DFT results

DFT-PBEsol predicts that CoAsS in Pmn21 has a unit-cell volume of 85.55 Å³ and a number of atoms in the cell of 6.

EAM (force field) gives Ti2Ta2Pt4Al5Cu3 in Fmm2 (remark: doubtful: it relaxed to a cell whose proportions differ from the given one's by over 8%) a cell volume of 972.2 Å³ and a number of formula units Z of 4.

DFT-HSE06 predicts that LaAc3O6 in P-3m1 has a unit cell volume (Z = 2) of 355.0 Å³ and a volume per atom of 17.75 Å³.

DFT-PBEsol gives Ag3Ga2 in C2/m a unit cell volume of 175.4 Å³ and a number of atoms in the cell of 10.

DFT-r2SCAN gives Pr5Ru19P12 in P-62m a conventional cell volume of 550.1 Å³, a number of atoms in the cell of 36 and a volume per atom of 15.28 Å³.

DFT-PBEsol gives CaMg2Ru in Cmcm a conventional cell volume of 345.5 Å³ and a number of formula units Z of 4.

DFT-r2SCAN gives SrFe2S4 in I4/m a unit-cell volume of 312.9 Å³, a number of formula units Z of 2 and a volume per atom of 22.35 Å³.

PET-OMat-S (machine-learned potential) predicts that PbSe in P63/mmc has a unit-cell volume of 120.4 Å³ and a number of formula units Z of 2.